DFT results

1. Al5P3AsSb (R3m), (11-20) surface, 4.0 Å film: DFT-PBEsol CBM depth below vacuum 3.84 eV
2. amorphous Si21.4Sr9Al7.1O62.5: r2SCAN+rVV10 (remark: a learned potential made the glass; this method failed its lab check; its conductivities tend to be low) vibrational thermal conductivity at 100 K in the Allen–Feldman model 0.398 W/m-K, vibrational thermal conductivity at 150 K in the Allen–Feldman model 0.534 W/m-K, vibrational thermal conductivity at 200 K in the Allen–Feldman model 0.628 W/m-K, vibrational thermal conductivity at 250 K in the Allen–Feldman model 0.696 W/m-K, vibrational thermal conductivity at 400 K in the Allen–Feldman model 0.816 W/m-K, vibrational thermal conductivity at 500 K in the Allen–Feldman model 0.859 W/m-K
3. VGaO4 (Cmcm), chlorine incorporated on the oxygen sublattice, 8f (0, 0.24, 0.03): r2SCAN with HSE06 band edges (remark: further charges may be stable) (+1/0) CTL above the VBM 2.89 eV, (+1/0) CTL below the CBM 1.87 eV
4. CaTi(PO4)2 (C2/m), electrons: HSE06 with spin–orbit coupling largest ratio of power factor to scattering time at room temperature 18 ×10¹⁰ W/(m K² s), largest ratio of power factor to scattering time at 600 K 23 ×10¹⁰ W/(m K² s), largest ratio of power factor to scattering time at 900 K 24 ×10¹⁰ W/(m K² s)
5. PdRhMg2 (P4/mmm): DFT-r2SCAN unscreened Drude plasma frequency ħω_p 5.67 eV, unscreened plasma energy (minimum over polarisation directions) 5.42 eV, energy of the lowest-lying plasmon 14.92 eV, quasi-static Q_LSPR (−ε1/ε2) at 633 nm 0.60, solar absorptivity of the opaque material 36 %, luminous transmittance T_lum for a 10 nm thin film 31 %
6. titanium disilicide (021) [Cmcm] grown on CaPtO3(110) [Cmcm]: r2SCAN+rVV10 shortest interatomic distance across the interface 1.66 angstrom, interfacial dipole shift -1.01 eV
7. InAlB2O6 (R32): DFT-r2SCAN net magnetization 0.00 μB per atom
8. C12H12Cl3FN4O3S (P1): r2SCAN+rVV10 ΔE_hull 248 meV/atom, cohesive energy per atom 4.69 eV per atom, crystal density 1.74 g/cc
9. MgNa2GeO4 (Pc): r2SCAN shifted to the HSE06 gap long-wavelength index of refraction 1.59, ε∞ 2.53, refractive index at a wavelength of 589 nm 1.61, Δn(λ → ∞) 0.006, birefringence Δn at 589 nm 0.007, V-number 46
10. ZnAgLaSb2 (P3m1): SOGGA (remark: without LO-TO splitting) maximum zone-center phonon frequency (no LO-TO splitting) 174 1/cm
11. K2SnSi3O9·H2O (P2_1/c): DFT-r2SCAN electron effective mass for density of states calculations 0.50 m_e, DOS effective mass md* for holes 8.20 m_e, minimum CB to CB+1 separation ΔE_min around the CBM 0.79 eV, minimum directional electron effective mass 0.46 m_e, heaviest principal electron mass 0.54 m_e, energy separation between the CBM and the opposite-spin conduction band edge 0.00 eV
12. ZrCuNaSeS2 (Cmcm): r2SCAN with spin–orbit coupling hole-band spin splitting 0.00 meV, valence-band spin-splitting coefficient α 0.00 eV Å, spin-orbit-induced spin splitting in the conduction band 0.00 meV, spin-splitting strength α in the conduction band 0.00 eV Å
13. Pnma Cs2S(100) on I-42d ZnGeP2(100): r2SCAN+rVV10 work of separation 0.875 J m⁻², shortest interatomic distance across the interface 2.35 angstrom, interfacial dipole shift -3.41 eV
14. Co2NbB2 (I4/mmm): r2SCAN+rVV10 cell volume per atom 9.5 Å³ per atom
15. La2Si2I (Imma): r2SCAN+rVV10 principal component of the electric field gradient at the iodine site -18.5 ×10²¹ V/m², I quadrupolar asymmetry parameter ηQ 0.24, magnitude of the I quadrupole coupling constant 308 MHz, max. NQR freq. (I) 91.5 MHz
16. Al2MnTl3Te6 (C2/m): r2SCAN+rVV10 magnitude of the spin contribution to the manganese magnetic moment in the presence of SOC 4.28 μB, total spin magnetization with SOC 4.49 μB per formula unit